Calculated properties

compound & symmetry & case & theory & remark & result \\
\hline
WMoTe$_{2}$Se$_{2}$ & P$\bar{6}$m2, #187 & selenium vacancy defect (VSe) & r2SCAN+rVV10 with HSE06 band edges & further charges may be stable & ZPL position for hole capture by a center of charge -1 0.85 eV; lattice relaxation energy for hole capture by the -1 charge state 0.12 eV; mean phonon energy ħω for hole capture at q = -1 15 meV; Huang–Rhys factor (lower bound) for hole capture in the -1 charge state 8.1; classical nonradiative hole-trapping barrier (defect charge -1 before capture) 1.08 eV; emission peak energy for radiative hole capture in charge state -1 0.73 eV \\
Ag$_{2}$MgGeO$_{4}$ & I$\bar{4}$, #82 & - & r2SCAN meta-GGA & - & density 5.69 g cm⁻³; energy relative to the most stable decomposition products 44 meV/atom; cohesive energy 4.30 eV/atom \\
KNaZnP$_{2}$O$_{7}$ & P2$_{1}$/c, #14 & - & r2SCAN meta-GGA & - & ΔE$_{f}$ -2.4 eV/atom \\
Pt5InSi & P4/mmm & (001) surface & r2SCAN meta-GGA & - & surface formation energy 1.7 J m⁻² \\
K2Pt & Fm-3m & - & r2SCAN meta-GGA & - & ΔE$_{f}$ 0.0 eV/atom \\
hexagonal Ti(10$\bar{1}$1) on cubic MgS(100), fit 2 & - & - & r2SCAN+rVV10 & - & shortest interfacial contact distance 2.58 angstrom; potential step due to the interface dipole 1.92 eV \\
Cs2PtTeSe & Imm2 & - & r2SCAN+rVV10 & - & electron DOS mass m$_{de}$ 2.5 m_0; conduction-band effective DOS at room temperature 1e+20 cm^-3; ΔE to next CB 1.47 eV; effective mass of holes 1.1 m_0; density-of-states mass m$_{d}$* for holes 1.1 m_0; valence-band effective DOS at room temperature 3e+19 cm^-3 \\
La$_{3}$Sc$_{2}$Sn$_{3}$ & P6$_{3}$/mcm, #193 & - & r2SCAN meta-GGA & - & absolute value of eQV_zz/h at the scandium nucleus 1.94 MHz; position of the highest-frequency peak in the scandium NQR spectrum 0.416 MHz; V$_{zz}$(Sn) -9.98 ×10²¹ V/m²; (V$_{xx}$ − V$_{yy}$)/V$_{zz}$ at the Sn site 0.65 \\
phase Egg (AlSiO$_{3}$(OH)) & - & at T = 300 K & r2SCAN meta-GGA & - & a-axis lattice thermal conductivity of a single 100 nm grain 9.2 W/(m K); single-grain lattice thermal conductivity κ$_{l}$ (b axis, 100 nm grain) 8.8 W/(m K); phonon thermal conductivity in the c direction inside one 100 nm grain 14 W/(m K) \\
Ca$_{2}$Ag$_{2}$Au$_{15}$ & R$\bar{3}$m, #166 & - & r2SCAN meta-GGA & - & average interband dielectric loss factor ε″ over the 800–2500 nm band 28 \\
La5Sn2Ge2 & Cmce & - & r2SCAN meta-GGA & - & plasma frequency ω$_{p}$ 1.05 eV; rms band velocity at the Fermi level 1.97 ×10⁵ m/s; ρ$_{0λ}$ product 101 ×10⁻¹⁶ Ω m²; lowest plasma frequency ω$_{p}$ 0.65 eV; largest principal value of ω$_{p}$ 1.26 eV; resistivity–mean free path product along the best axis 78.0 ×10⁻¹⁶ Ω m² \\
ordered Hg$_{0.75}$Zn$_{0.25}$Te & Pc, #7 & - & Stillinger-Weber (force field) & - & incompressibility 45 GPa \\
CaCu$_{6}$Al$_{5}$ & Fddd, #70 & - & r2SCAN meta-GGA & - & unscreened Drude plasma energy 3.96 eV; lowest of the three principal unscreened plasma energies 3.22 eV; lowest volume plasmon energy E$_{p}$ 15.19 eV; LSPR quality factor −ε′/ε″ (λ = 633 nm) 0.22; solar absorptance of an opaque sample 35 %; T$_{lum}$ (film thickness 10 nm) 18 % \\
filled Re3B-type V$_{3}$PN & - & - & r2SCAN meta-GGA & - & average on-site force constant of V 198 N/m; average on-site force constant of P 246 N/m; average on-site force constant of N 254 N/m \\
half-Heusler hafnium nickel tin & - & germanium dopant on a tin site (GeSn), growth conditions most conducive to defect formation & r2SCAN with HSE06 band edges & - & midgap formation energy 0.22 eV \\
Ba$_{7}$TeSe$_{5}$ & Cmcm, #63 & (010) surface, Te-terminated, with 2 Se and 2 Ba beneath & r2SCAN+rVV10 & - & electron work function 4.1 eV \\
AgInGa & F$\bar{4}$3m, #216 & - & r2SCAN meta-GGA & - & single-crystal elastic constant C11 72.5 GPa; single-crystal elastic constant C12 56.1 GPa; single-crystal elastic constant C44 17.2 GPa \\
C$_{10}$H$_{5}$ClO$_{3}$ & P$\bar{1}$, #2 & - & r2SCAN+rVV10 & - & incompressibility 15 GPa \\
fergusonite yttrium tantalate & C2/c, #15 & neodymium dopant on an yttrium site (NdY), growth conditions most conducive to defect formation & r2SCAN with HSE06 band edges & - & midgap formation energy 0.18 eV \\
TaCoRu & P63/mmc & - & r2SCAN meta-GGA & - & total magnetic moment per atom 0.0 Bohr magnetons per atom \\
ZnGaBO$_{4}$ & R3, #146 & - & r2SCAN meta-GGA & - & G-modulus 57 GPa; Young's modulus E 155 GPa \\
(C$_{6}$H$_{8}$N$_{2}$)(C$_{6}$I$_{2}$F$_{4}$) & P$\bar{1}$, #2 & - & r2SCAN+rVV10 & - & energy above the hull (EAH) 361 meV/atom; cohesive energy 4.80 eV/atom; density 2.49 g cm⁻³; ΔH$_{f}$ (incl. SOC) -0.254 eV/atom \\
Ti$_{4}$GeBi$_{2}$ & I4/mcm, #140 & - & r2SCAN meta-GGA & - & DOS(E$_{F}$) 0.89 per eV per atom \\
tetragonal GeO$_{2}$(100)/monoclinic Sc$_{2}$Si$_{2}$O$_{7}$(010) heterostructure, fit 2 & - & - & r2SCAN+rVV10 with HSE06 band edges & - & E$_{v}$(film) - E$_{v}$(substrate) -2.38 eV; E$_{c}$(film) - E$_{c}$(substrate) -5.02 eV \\
Na$_{2}$SiSeO$_{6}$ & R3, #146 & lattice parameters set to Na$_{2}$SiTeO$_{6}$ values & HSE06+BSE & - & binding energy of the lowest zero-momentum exciton 1.670 eV; energy of the first bright exciton 3.367 eV \\
LaZn3As3 & P63/m & - & r2SCAN+rVV10 & - & electron eff. mass (ab plane) 0.86 m_0; m$_{e}$*[001] 0.37 m_0 \\
Ni$_{3}$AuCu$_{2}$Sn$_{2}$ & Amm2, #38 & - & r2SCAN meta-GGA & - & maximum distance from Cu to its first-shell neighbors 3.112 angstrom \\
C$_{12}$H$_{10}$Cl$_{2}$N$_{2}$S$_{2}$ & Cc, #9 & - & r2SCAN+rVV10 & - & G-modulus 6.0 GPa; Young's modulus E 15.7 GPa; Poisson's ratio 0.31; density 1.66 g cm⁻³; bulk modulus of elasticity 12.5 GPa; elastic anisotropy (universal index) 2.0 \\
SrAu$_{2}$ & Imma, #74 & - & PBEsol + spin-orbit coupling & - & unscreened plasma energy ħω_pl 4.5 eV; rms Fermi velocity √⟨v_F²⟩ 0.76 ×10⁶ m/s; total density of states at E$_{F}$ (spin up + spin down) 0.32 per eV per atom; electron–phonon coupling constant λ 0.24; electron–phonon transport coupling constant λ$_{tr}$ 0.24; phonon energy ħω where cumulative λ$_{tr}$(ω) reaches λ$_{tr}$/2 6.8 meV \\
hexagonal Li$_{3}$As(0001)/cubic ZrO$_{2}$(111) heterostructure & - & - & r2SCAN+rVV10 with HSE06 band edges & - & E$_{v}$(film) - E$_{v}$(substrate) 4.52 eV; E$_{c}$(film) - E$_{c}$(substrate) 0.60 eV \\
Pd8As2Te & C2/m & - & r2SCAN meta-GGA & - & G-modulus 29.3 GPa; Young's modulus E 82.0 GPa; Poisson's ratio 0.40; density 10.6 g cm⁻³; bulk modulus of elasticity 132 GPa; elastic anisotropy (universal index) 1.7 \\
AgGaI$_{4}$ & I$\bar{4}$, #82 & - & r2SCAN meta-GGA & - & G-modulus 5 GPa; Young's modulus E 12 GPa \\